cubic Y3AlN (space group Pm-3m)
functional: PBEsol
unit cell volume: 105.5 Å³
number of atoms in the cell: 5